Computed values

* rhombohedral BaY₂FeO₆ in R3̄: MACE-MPA-0 (machine-learned potential) G_Hill 24.59 GPa, E_Hill 66.35 GPa, c11 178.9 GPa, c12 82.27 GPa, c13 21.63 GPa, c33 101.1 GPa